InAlO3 [R-3] | evGW0 from r2SCAN | Eg^dir (evGW₀) 5.53 eV
HfSnS3 [Pnma] | evGW0 from r2SCAN | Eg^dir (evGW₀) 2.16 eV